Formula & Symmetry & System & Functional & Remark & Result \\
\hline
monoclinic La₆Bi₂Sb₃Te & C2/m & - & r²SCAN+rVV10 & - & electrons per atom (filled shells, La 5d) 2.0; electrons per atom (filled shells, La 4f) 0.2; band centre from the Fermi level (filled shells, La 4f) -1.76 eV; electrons per atom (filled shells, Bi 6s) 1.6; band centre from the Fermi level (filled shells, Bi 6s) -10.61 eV; electrons per atom (filled shells, Bi 6p) 3.7 \\
monoclinic Na₆AsPS₈ & Pm & - & r2SCAN meta-GGA & - & shortest distance from P to its first shell of neighbours 2.038 Å; longest distance from P to its first shell of neighbours 2.047 Å \\
tetragonal ordered Hf₀.₅Ti₂.₅In₂ & P4/mmm & - & r2SCAN meta-GGA & - & mean Bader charge (Hf) 0.11 e; mean Bader charge (Ti) 0.69 e; mean Bader charge (In) -0.89 e \\
tetragonal ordered Rb₀.₅K₀.₅GaO₂ & I-4 & - & HSE06 hybrid DFT & - & computed band gap 4.81 eV \\
tetragonal yttrium platinum antimonide (YPt₅Sb) & P4/mmm & - & r2SCAN meta-GGA & - & resistivity times mean free path along worst axis 51.9 ×10⁻¹⁶ Ω m² \\
monoclinic Ba₆Se₅S & C2/m & - & r²SCAN+rVV10 & - & elastic constant (C44) 33.1 GPa; elastic constant (C55) 33.1 GPa; elastic constant (C66) 24.7 GPa; elastic constant (C15) -11.8 GPa; elastic constant (C25) 11.8 GPa; elastic constant (C35) 0.0 GPa \\
tetragonal ordered Cd₀.₅Hg₀.₅Se & P-4m2 & under 8 GPa & GGA-PBEsol & - & lowest optical phonon at the zone centre (negative if imaginary) -26.94 cm⁻¹ \\
β-Ga2O3 & C2/m & S on O's site next to a vacancy of Ga & HSE06 hybrid DFT & S_O–v_Ga(+5) may not be converged; S_O–v_Ga can rearrange into a lower defect & net spin moment (charge +5) 0 μB \\
tetragonal sodium silver uranium sulfide (NaAg₂US₄) & I-4m2 & - & HSE06 hybrid DFT & - & computed least direct gap 0.48 eV \\
triclinic BaAg₂CuV₂O₈ & P-1 & - & r2SCAN meta-GGA & - & hole mass (at 5° from the normal to the bc plane) 7.8 m_e; hole mass (at 2° from b) 24 m_e \\
CH4N3Rb & Pnma & electrons & r²SCAN + SOC & - & Seebeck coefficient at 300 K (doping 1e+18 per cm³) -682 μV/K; Seebeck coefficient at 300 K (doping 1e+19 per cm³) -483 μV/K; Seebeck coefficient at 300 K (doping 1e+20 per cm³) -287 μV/K; Seebeck coefficient at 300 K (doping 1e+21 per cm³) -103 μV/K \\
Rb3Mg2NpS6 & C2/m & - & r²SCAN+rVV10 & - & energy above hull 53 meV/atom; cohesive energy 4.03 eV/atom; density 4.09 g/cm³; formation energy with spin-orbit coupling -1.576 eV/atom \\